Task: estimate the r2SCAN+D3(BJ) result for AlB2-type MgB₂ (space group No. 191).
Answer: conventional cell volume (3 atoms) 28.17 Å³

Q: What does DFT-LDA give for Sr₂Ca₂Mg₂AsP₃ (space group No. 8)?
A: The conventional cell volume (20 atoms) is 474.4 Å³.

Q: What does r2SCAN+rVV10 give for Au₂Al₃ (space group No. 164)?
A: The conventional cell volume (Z = 1) is 87.45 Å³.

Q: What does r2SCAN meta-GGA give for ZnSnTa₂O₈ (space group No. 3)?
A: The conventional cell volume is 137.4 Å³, the number of atoms in the cell is 12 and the volume per atom is 11.45 Å³.

Task: estimate the optB88-vdW result for Mg₂H₂O₃ (space group No. 164).
Answer: conventional cell volume 61.16 Å³ and number of atoms in the cell 7

Q: What does Tersoff (force field) give for α-cristobalite SiO₂?
A: The conventional cell volume is 183.7 Å³ and the number of formula units Z is 4.

Task: estimate the LAK result for KI (space group Fm-3m).
Answer: conventional cell volume (Z = 4) 352.0 Å³ and volume per atom 44.00 Å³

Q: What does r2SCAN+rVV10 give for Pb₂CdO₂ICl (space group No. 8)?
A: The conventional cell volume (14 atoms) is 330.7 Å³.

Q: What does HSEsol give for MgBeS₂ (space group No. 122)?
A: The conventional cell volume is 284.2 Å³ and the number of formula units Z is 4.

Task: estimate the SevenNet-0 (machine-learned potential) result for Nb2OC (space group Imm2).
Answer: conventional cell volume (8 atoms) 91.90 Å³

Task: estimate the r2SCAN meta-GGA result for Zr₂ZnAl (space group No. 123).
Answer: conventional cell volume (Z = 1) 75.24 Å³ and volume per atom 18.81 Å³

Q: What does rVV10 give for SnI₂O₆F₂ (space group No. 4)?
A: The conventional cell volume is 330.9 Å³, the number of formula units Z is 2 and the volume per atom is 15.04 Å³.

Q: What does DFT (PBEsol) give for Ta₂W (space group No. 164)?
A: The conventional cell volume is 50.67 Å³ and the number of atoms in the cell is 3.

Task: estimate the r2SCAN meta-GGA result for Ti₂CSn MAX phase (space group No. 194).
Answer: conventional cell volume 119.1 Å³ and number of formula units Z 2

Task: estimate the PET-MAD-S 1.6+D3(BJ) (machine-learned potential) result for ScCuF₄ (space group No. 166).
Answer: conventional cell volume (hexagonal axes) 206.7 Å³ and number of formula units Z 3

Task: estimate the r2SCAN meta-GGA result for Nb₃C₂ (space group No. 70).
Answer: conventional cell volume 1050 Å³ and number of atoms in the cell 80

Task: estimate the DFT-LDA result for HfNbCN (space group No. 123).
Answer: conventional cell volume 44.09 Å³ and number of formula units Z 1

Task: estimate the RPBE result for Ca3Zr3Sn2C2 (space group P-4m2).
Answer: conventional cell volume (10 atoms) 218.6 Å³

Task: estimate the DFT-LDA result for W4TiC5 (space group Amm2).
Answer: conventional cell volume 204.0 Å³ and number of formula units Z 2

Task: estimate the HISS result for Sc4CSe2S (space group Cmmm).
Answer: conventional cell volume (Z = 2) 284.4 Å³

Task: estimate the PET-MAD-S 1.6 (machine-learned potential) result for CaYLi₂Sn₂ (space group No. 164).
Answer: conventional cell volume (Z = 1) 146.2 Å³

Task: estimate the PET-OMat-S (machine-learned potential) result for Pb3Si13 (space group R3m).
Answer: conventional cell volume (hexagonal axes, Z = 3) 1141 Å³ and volume per atom 23.78 Å³

Q: What does PBE0 give for manganosite (MnO)?
A: The conventional cell volume (Z = 4) is 86.88 Å³.

Task: estimate the r2SCAN+rVV10 result for K₃Tl₂Cl₅ (space group No. 123).
Answer: conventional cell volume (Z = 1) 265.6 Å³